Computed values

Q: What does r2SCAN give for Fe3CoPdMn in P3m1?
A: The conventional cell volume is 76.57 Å³ and the number of atoms in the cell is 6.

Task: estimate the RPBE result for LuAg2 in I4/mmm.
Answer: volume of the unit cell (Z = 2) 129.1 Å³

Task: estimate the r2SCAN result for aluminum antimonide (AlSb) in Cmcm, no. 63.
Answer: unit cell volume 199.6 Å³, number of atoms in the cell 8 and volume per atom 24.96 Å³

Task: estimate the PBEsol result for Ta2Ru4CoNi in P4/mmm.
Answer: cell volume (8 atoms) 108.1 Å³ and volume per atom 13.51 Å³

Task: estimate the r2SCAN result for MgAuScO3 in R3m, no. 160.
Answer: unit cell volume (hexagonal axes, 18 atoms) 235.8 Å³

Task: estimate the PET-OMat-S (machine-learned potential) result for PbZnS2 in R3m, no. 160.
Answer: unit cell volume (hexagonal axes) 324.9 Å³, number of formula units Z 3 and volume per atom 27.08 Å³

Task: estimate the HSE06 result for ScCo3B2 in P6/mmm, no. 191 (remark: doubtful: it relaxed to a cell whose proportions differ from the given one's by over 8%).
Answer: cell volume 59.49 Å³ and number of formula units Z 1

Q: What does r2SCAN give for TmPt2 in Fd-3m, no. 227?
A: The unit cell volume (24 atoms) is 436.6 Å³.

Task: estimate the PBEsol result for Mg8Sn3Si in Pm-3m.
Answer: unit cell volume 292.3 Å³, number of atoms in the cell 12 and volume per atom 24.36 Å³

Q: What does HSE06 give for Nb4NiPt in P4mm, no. 99?
A: The unit cell volume is 97.23 Å³ and the number of formula units Z is 1.

Task: estimate the PBEsol result for BaPtSi3 in I4mm, no. 107.
Answer: cell volume V 191.7 Å³, number of atoms in the cell 10 and volume per atom 19.17 Å³

Task: estimate the PET-MAD-S 1.6 (machine-learned potential) result for AgMg2Ga in R3m.
Answer: cell volume V (hexagonal axes, Z = 3) 225.7 Å³ and volume per atom 18.81 Å³

Q: What does MACE-MPA-0 (machine-learned potential) give for TlAlPAs in Cm?
A: The unit-cell volume is 405.7 Å³ and the number of atoms in the cell is 16.

Q: What does r2SCAN give for Ca2Os2Si2C in C2/m?
A: The conventional cell volume (14 atoms) is 243.6 Å³.

Q: What does r2SCAN give for Co2Ni7H in P-31m?
A: The unit-cell volume is 97.10 Å³ and the number of formula units Z is 1.

Task: estimate the r2SCAN result for MgZnNiO3 in P3m1, no. 156.
Answer: volume of the unit cell 56.10 Å³, number of formula units Z 1 and volume per atom 9.350 Å³

Task: estimate the PBE result for ScZrCoCu in F-43m, no. 216.
Answer: unit cell volume (Z = 4) 263.5 Å³

Q: What does r2SCAN give for HfTiAu2 in P4mm, no. 99?
A: The cell volume is 72.40 Å³ and the number of formula units Z is 1.

Task: estimate the r2SCAN result for FeB-type YNi in Pnma, no. 62.
Answer: volume of the conventional unit cell (Z = 4) 160.7 Å³

Task: estimate the PBEsol result for VAu5Ag2 in I4/mmm, no. 139.
Answer: cell volume V (16 atoms) 265.2 Å³

Task: estimate the r2SCAN+rVV10 result for Sr7CaN3 in P3m1, no. 156.
Answer: volume of the unit cell 348.4 Å³ and number of atoms in the cell 11

Q: What does PBE give for wurtzite silver bromide?
A: The cell volume is 129.2 Å³ and the number of formula units Z is 2.

Task: estimate the PET-OMat-S (machine-learned potential) result for MoTa2W3 in P-3m1, no. 164.
Answer: unit cell volume 100.1 Å³ and number of atoms in the cell 6

Task: estimate the PBEsol result for Cs2AgSbCl6 double perovskite in Fm-3m.
Answer: cell volume V (Z = 4) 1180 Å³